{"compound": "Cs2 Hf1 Li1 Na1 O4", "space_group": "P-1, #2", "system": "temperature: 300", "method": "r2SCAN", "lattice thermal conductivity in its best direction at 300 K by the Boltzmann equation in r2SCAN [W/(m K)]": 0.92, "mean lattice thermal conductivity with one isotope of each element at 300 K by the Boltzmann equation in r2SCAN [W/(m K)]": 0.78, "share of the heat-carrying phonons' scattering that is by four-phonon collisions at 300 K by the Boltzmann equation in r2SCAN [%]": 21.0, "free path beyond which half of the heat is carried at 300 K by the Boltzmann equation in r2SCAN [nm]": 5.4, "lattice thermal conductivity along a at 300 K by the Boltzmann equation in r2SCAN [W/(m K)]": 0.90, "lattice thermal conductivity along b at 300 K by the Boltzmann equation in r2SCAN [W/(m K)]": 0.74}
{"compound": "Be1 Te3 Zn2", "space_group": "Cmc21, #36", "system": "temperature: 300", "method": "r2SCAN", "lattice thermal conductivity in its best direction at 300 K by the Boltzmann equation in r2SCAN [W/(m K)]": 14.16, "mean lattice thermal conductivity with one isotope of each element at 300 K by the Boltzmann equation in r2SCAN [W/(m K)]": 14.29, "share of the heat-carrying phonons' scattering that is by four-phonon collisions at 300 K by the Boltzmann equation in r2SCAN [%]": 10.9, "free path beyond which half of the heat is carried at 300 K by the Boltzmann equation in r2SCAN [nm]": 446.0, "lattice thermal conductivity along a at 300 K by the Boltzmann equation in r2SCAN [W/(m K)]": 13.63, "lattice thermal conductivity along b at 300 K by the Boltzmann equation in r2SCAN [W/(m K)]": 13.45}
{"compound": "zinc-blende GaAs", "space_group": "F-43m", "method": "r2SCAN", "lattice thermal conductivity in its best direction at 300 K by the Boltzmann equation in r2SCAN [W/(m K)]": 44.27, "share of the lattice thermal conductivity in r2SCAN at 300 K that is left in grains of 50 nm [%]": 28.1}
{"compound": "Dy1 K1 Te2", "space_group": "R-3m, #166", "method": "r²SCAN+rVV10", "lattice thermal conductivity in its best direction at 300 K by the Boltzmann equation in r2SCAN [W/(m K)]": 3.65}
{"compound": "bazirite (barium zirconium silicate)", "system": "temperature: 300", "method": "r2SCAN", "lattice thermal conductivity in its best direction at 300 K by the Boltzmann equation in r2SCAN [W/(m K)]": 3.41, "mean lattice thermal conductivity with one isotope of each element at 300 K by the Boltzmann equation in r2SCAN [W/(m K)]": 2.64, "share of the heat-carrying phonons' scattering that is by four-phonon collisions at 300 K by the Boltzmann equation in r2SCAN [%]": 9.0, "free path beyond which half of the heat is carried at 300 K by the Boltzmann equation in r2SCAN [nm]": 21.7, "lattice thermal conductivity along a at 300 K by the Boltzmann equation in r2SCAN [W/(m K)]": 2.19, "lattice thermal conductivity along b at 300 K by the Boltzmann equation in r2SCAN [W/(m K)]": 2.19}
{"compound": "magnesium metasilicate post-perovskite", "space_group": "Cmcm, #63", "method": "r2SCAN", "lattice thermal conductivity in its best direction at 300 K by the Boltzmann equation in r2SCAN [W/(m K)]": 25.45}
{"compound": "Ge2 Te3", "space_group": "R-3, #148", "system": "temperature: 300", "method": "r²SCAN+rVV10", "lattice thermal conductivity in its best direction at 300 K by the Boltzmann equation in r2SCAN [W/(m K)]": 0.61, "mean lattice thermal conductivity with one isotope of each element at 300 K by the Boltzmann equation in r2SCAN [W/(m K)]": 0.51, "share of the heat-carrying phonons' scattering that is by four-phonon collisions at 300 K by the Boltzmann equation in r2SCAN [%]": 20.4, "free path beyond which half of the heat is carried at 300 K by the Boltzmann equation in r2SCAN [nm]": 3.6}
{"compound": "zinc-blende beryllium telluride", "system": "temperature: 300", "method": "r2SCAN", "lattice thermal conductivity in its best direction at 300 K by the Boltzmann equation in r2SCAN [W/(m K)]": 77.73, "mean lattice thermal conductivity with one isotope of each element at 300 K by the Boltzmann equation in r2SCAN [W/(m K)]": 153.93, "share of the heat-carrying phonons' scattering that is by four-phonon collisions at 300 K by the Boltzmann equation in r2SCAN [%]": 10.1, "free path beyond which half of the heat is carried at 300 K by the Boltzmann equation in r2SCAN [nm]": 163.4, "lattice thermal conductivity along a at 300 K by the Boltzmann equation in r2SCAN [W/(m K)]": 77.73, "lattice thermal conductivity along b at 300 K by the Boltzmann equation in r2SCAN [W/(m K)]": 77.73}
{"compound": "Sc2O2Se", "space_group": "P-3m1", "system": "temperature: 300", "method": "r²SCAN+rVV10", "lattice thermal conductivity in its best direction at 300 K by the Boltzmann equation in r2SCAN [W/(m K)]": 14.39, "mean lattice thermal conductivity with one isotope of each element at 300 K by the Boltzmann equation in r2SCAN [W/(m K)]": 14.09, "share of the heat-carrying phonons' scattering that is by four-phonon collisions at 300 K by the Boltzmann equation in r2SCAN [%]": 4.3, "free path beyond which half of the heat is carried at 300 K by the Boltzmann equation in r2SCAN [nm]": 31.2, "lattice thermal conductivity along a at 300 K by the Boltzmann equation in r2SCAN [W/(m K)]": 14.39, "lattice thermal conductivity along b at 300 K by the Boltzmann equation in r2SCAN [W/(m K)]": 14.39}
{"compound": "Be1 Se4 Zn3", "space_group": "P-43m, #215", "system": "temperature: 300", "method": "r²SCAN+rVV10", "lattice thermal conductivity in its best direction at 300 K by the Boltzmann equation in r2SCAN [W/(m K)]": 16.45, "mean lattice thermal conductivity with one isotope of each element at 300 K by the Boltzmann equation in r2SCAN [W/(m K)]": 17.75, "share of the heat-carrying phonons' scattering that is by four-phonon collisions at 300 K by the Boltzmann equation in r2SCAN [%]": 14.0, "free path beyond which half of the heat is carried at 300 K by the Boltzmann equation in r2SCAN [nm]": 138.8, "lattice thermal conductivity along a at 300 K by the Boltzmann equation in r2SCAN [W/(m K)]": 16.45, "lattice thermal conductivity along b at 300 K by the Boltzmann equation in r2SCAN [W/(m K)]": 16.45}
{"compound": "S4 Sn3", "space_group": "C2/m, #12", "method": "r²SCAN+rVV10", "lattice thermal conductivity in its best direction at 300 K by the Boltzmann equation in r2SCAN [W/(m K)]": 2.20}
{"compound": "baddeleyite-type hafnium oxide", "method": "r2SCAN", "lattice thermal conductivity in its best direction at 300 K by the Boltzmann equation in r2SCAN [W/(m K)]": 13.86, "rise in the lattice thermal conductivity in r2SCAN at 300 K with one isotope of each element [%]": 0.37}
{"compound": "barium metatantalate", "space_group": "P-31m, #162", "method": "r2SCAN", "lattice thermal conductivity in its best direction at 300 K by the Boltzmann equation in r2SCAN [W/(m K)]": 3.78}
{"compound": "Be1 Cd1 Ge2 P4", "space_group": "I-4, #82", "method": "r²SCAN+rVV10", "lattice thermal conductivity in its best direction at 300 K by the Boltzmann equation in r2SCAN [W/(m K)]": 21.68, "rise in the lattice thermal conductivity in r2SCAN with dispersion forces at 300 K with one isotope of each element [%]": 8.44}
{"compound": "Be1 O2 Zn1", "space_group": "I-42d, #122", "system": "temperature: 300", "method": "r2SCAN", "lattice thermal conductivity in its best direction at 300 K by the Boltzmann equation in r2SCAN [W/(m K)]": 28.33, "mean lattice thermal conductivity with one isotope of each element at 300 K by the Boltzmann equation in r2SCAN [W/(m K)]": 28.25, "share of the heat-carrying phonons' scattering that is by four-phonon collisions at 300 K by the Boltzmann equation in r2SCAN [%]": 4.4, "free path beyond which half of the heat is carried at 300 K by the Boltzmann equation in r2SCAN [nm]": 166.9, "lattice thermal conductivity along a at 300 K by the Boltzmann equation in r2SCAN [W/(m K)]": 28.33, "lattice thermal conductivity along b at 300 K by the Boltzmann equation in r2SCAN [W/(m K)]": 28.33}
{"compound": "SiTeS", "space_group": "I212121", "system": "temperature: 300", "method": "r²SCAN+rVV10", "lattice thermal conductivity in its best direction at 300 K by the Boltzmann equation in r2SCAN [W/(m K)]": 4.82, "mean lattice thermal conductivity with one isotope of each element at 300 K by the Boltzmann equation in r2SCAN [W/(m K)]": 3.94, "share of the heat-carrying phonons' scattering that is by four-phonon collisions at 300 K by the Boltzmann equation in r2SCAN [%]": 20.5, "free path beyond which half of the heat is carried at 300 K by the Boltzmann equation in r2SCAN [nm]": 30.9, "lattice thermal conductivity along a at 300 K by the Boltzmann equation in r2SCAN [W/(m K)]": 3.12, "lattice thermal conductivity along b at 300 K by the Boltzmann equation in r2SCAN [W/(m K)]": 3.58}
{"compound": "Ge1 Pb1 S2", "space_group": "P21/c, #14", "system": "temperature: 300", "method": "r²SCAN+rVV10", "lattice thermal conductivity in its best direction at 300 K by the Boltzmann equation in r2SCAN [W/(m K)]": 1.77, "mean lattice thermal conductivity with one isotope of each element at 300 K by the Boltzmann equation in r2SCAN [W/(m K)]": 1.29, "share of the heat-carrying phonons' scattering that is by four-phonon collisions at 300 K by the Boltzmann equation in r2SCAN [%]": 9.0, "free path beyond which half of the heat is carried at 300 K by the Boltzmann equation in r2SCAN [nm]": 16.1, "lattice thermal conductivity along a at 300 K by the Boltzmann equation in r2SCAN [W/(m K)]": 1.23, "lattice thermal conductivity along b at 300 K by the Boltzmann equation in r2SCAN [W/(m K)]": 0.85}
{"compound": "La1 O6 Y3", "space_group": "Ia-3, #206", "system": "temperature: 300", "method": "r2SCAN", "lattice thermal conductivity in its best direction at 300 K by the Boltzmann equation in r2SCAN [W/(m K)]": 6.96, "mean lattice thermal conductivity with one isotope of each element at 300 K by the Boltzmann equation in r2SCAN [W/(m K)]": 6.98, "share of the heat-carrying phonons' scattering that is by four-phonon collisions at 300 K by the Boltzmann equation in r2SCAN [%]": 2.0, "free path beyond which half of the heat is carried at 300 K by the Boltzmann equation in r2SCAN [nm]": 86.6, "lattice thermal conductivity along a at 300 K by the Boltzmann equation in r2SCAN [W/(m K)]": 6.96, "lattice thermal conductivity along b at 300 K by the Boltzmann equation in r2SCAN [W/(m K)]": 6.96}
{"compound": "F3 N1 Zn3", "space_group": "Pm-3m, #221", "system": "temperature: 300", "method": "r2SCAN", "lattice thermal conductivity in its best direction at 300 K by the Boltzmann equation in r2SCAN [W/(m K)]": 5.76, "mean lattice thermal conductivity with one isotope of each element at 300 K by the Boltzmann equation in r2SCAN [W/(m K)]": 5.81, "share of the heat-carrying phonons' scattering that is by four-phonon collisions at 300 K by the Boltzmann equation in r2SCAN [%]": 17.1, "free path beyond which half of the heat is carried at 300 K by the Boltzmann equation in r2SCAN [nm]": 18.2, "lattice thermal conductivity along a at 300 K by the Boltzmann equation in r2SCAN [W/(m K)]": 5.76, "lattice thermal conductivity along b at 300 K by the Boltzmann equation in r2SCAN [W/(m K)]": 5.76}
{"compound": "In2 Sb4 Sn1 Zn1", "space_group": "I-42m, #121", "method": "r²SCAN+rVV10", "lattice thermal conductivity in its best direction at 300 K by the Boltzmann equation in r2SCAN [W/(m K)]": 11.24}
{"compound": "S1 Se2", "space_group": "C2, #5", "system": "temperature: 300", "method": "r²SCAN+rVV10", "lattice thermal conductivity in its best direction at 300 K by the Boltzmann equation in r2SCAN [W/(m K)]": 3.87, "mean lattice thermal conductivity with one isotope of each element at 300 K by the Boltzmann equation in r2SCAN [W/(m K)]": 1.85, "share of the heat-carrying phonons' scattering that is by four-phonon collisions at 300 K by the Boltzmann equation in r2SCAN [%]": 11.7, "free path beyond which half of the heat is carried at 300 K by the Boltzmann equation in r2SCAN [nm]": 10.8, "lattice thermal conductivity along a at 300 K by the Boltzmann equation in r2SCAN [W/(m K)]": 0.92, "lattice thermal conductivity along b at 300 K by the Boltzmann equation in r2SCAN [W/(m K)]": 0.68}